Calculated properties

Calculations on ordered Hf₀.₅Ti₀.₅S₂ (P-3m1) with LDA yield a cell volume V of 114.2 Å³ and a number of atoms in the cell of 6.

Calculations on AuCuPt₄Sn₂ (Amm2) with r2SCAN yield a cell volume V of 264.7 Å³ and a number of atoms in the cell of 16.

Calculations on S₄Tb₅Zn (I4/m) with r2SCAN yield a cell volume V of 440.0 Å³, a number of formula units Z of 2 and a volume per atom of 22.00 Å³.

Calculations on Mo₂NbO₈V (Pmmm) with r2SCAN (remark: doubtful) yield a cell volume V (Z = 1) of 130.7 Å³ and a volume per atom of 10.89 Å³.